{"formula": "Ba2PoF8", "sg": "Imm2, orthorhombic", "xc": "DFT (r2SCAN)", "mean electron effective mass [electron masses]": 2.80}